V2MoFe [Fm-3m] by r2SCAN meta-GGA → unit cell volume (Z = 4) 205.6 Å³, volume per atom 12.85 Å³
Mn4O2I3Br [Amm2] by r2SCAN meta-GGA → unit cell volume 506.2 Å³, number of atoms in the cell 20
BaGd2O4 [Pnma] by r2SCAN meta-GGA → unit cell volume 452.2 Å³, number of atoms in the cell 28
C14 YMg2 [P63/mmc] by DFT (PBE) → cell volume V (12 atoms) 312.7 Å³
Co4Ni2Pt3Cu [Cm] by r2SCAN meta-GGA → conventional cell volume (Z = 2) 247.4 Å³
BaCd2As2 [I4/mmm] by r2SCAN+rVV10 → volume of the conventional unit cell (Z = 2) 260.7 Å³, volume per atom 26.07 Å³
Cd4SbAsI2 [I-4] by HSE06 hybrid DFT → volume of the unit cell 583.3 Å³, number of formula units Z 2
SiO2 [P6322] by SevenNet-0+D3(BJ) (machine-learned potential) → cell volume V (Z = 4) 188.1 Å³, volume per atom 15.68 Å³
MnSeTe [P21/c] by DFT (PBEsol) → cell volume V 234.3 Å³, number of atoms in the cell 12, volume per atom 19.52 Å³
tetragonal ZrOS [P4/nmm] by rev-vdW-DF2 → cell volume 82.29 Å³, number of formula units Z 2
Li2Al2SeTe3 [C2] by HSE06 hybrid DFT → volume of the unit cell 450.3 Å³, number of formula units Z 2
chalcopyrite CdSnP2 [I-42d] by HSE06 hybrid DFT → unit-cell volume 407.8 Å³, number of formula units Z 4, volume per atom 25.49 Å³
Lu3CoNi2 [P4/mmm] by HSE06 hybrid DFT (remark: doubtful) → unit-cell volume (6 atoms) 112.4 Å³, volume per atom 18.74 Å³
TlMnHfF7 [Cmcm] by PBE+U → cell volume 627.6 Å³, number of atoms in the cell 40, volume per atom 15.69 Å³
Pb3HgSe4 [P4/mmm] by r2SCAN meta-GGA → unit-cell volume (Z = 1) 225.3 Å³
La3Au3Sb2AsH3 [R3] by r2SCAN meta-GGA → unit cell volume (hexagonal axes, 36 atoms) 730.0 Å³
Gd2MgO2Se2 [R-3m] by r2SCAN meta-GGA → volume of the unit cell (hexagonal axes, Z = 3) 392.7 Å³, volume per atom 18.70 Å³
IrSCl [P3m1] by r2SCAN+rVV10 → volume of the conventional unit cell (Z = 1) 58.35 Å³
CsRbCl2 [P-3m1] by PET-OMAD-S (machine-learned potential) → conventional cell volume 150.9 Å³, number of formula units Z 1, volume per atom 37.72 Å³
B1 CaO by r2SCAN+D4 → cell volume (Z = 4) 109.5 Å³
Au4Si [C2221] by r2SCAN meta-GGA → unit cell volume (Z = 4) 366.7 Å³, volume per atom 18.33 Å³
BaBiS2F [P4/nmm] by r2SCAN meta-GGA → unit cell volume 249.0 Å³, number of atoms in the cell 10
Mn2FePdNi12 [Pmmm] by DFT (PBEsol) → volume of the unit cell (Z = 1) 175.1 Å³
Al2(CN2)3 [R-3c] by r2SCAN+rVV10 → unit cell volume (hexagonal axes) 691.0 Å³, number of formula units Z 6
Zn2ScPN4 [I-4] by DFT (PBEsol) → unit cell volume (16 atoms) 180.1 Å³
WMo [Ama2] by PET-OMAD-S (machine-learned potential) → unit cell volume 252.0 Å³, number of formula units Z 8, volume per atom 15.75 Å³
Pb4Zr2HfTiO12 [Amm2] by DFT (PBE) → unit cell volume 576.9 Å³, number of formula units Z 2, volume per atom 14.42 Å³
KLaFeTaO6 [P4mm] by DFT (PBEsol) (remark: not the ground state) → cell volume 122.4 Å³, number of atoms in the cell 10, volume per atom 12.24 Å³
AlBNSb [P3m1] by r2SCAN+rVV10 → volume of the conventional unit cell (8 atoms) 134.2 Å³
SeI2Br [Imm2] by r2SCAN meta-GGA → cell volume 383.8 Å³, number of atoms in the cell 8
Sr2MgIn2 [P4/mbm] by r2SCAN+D3(BJ) → unit cell volume 327.4 Å³, number of atoms in the cell 10
NaAl11O17 [P63/mmc] by r2SCAN0 → unit cell volume 600.9 Å³, number of atoms in the cell 58, volume per atom 10.36 Å³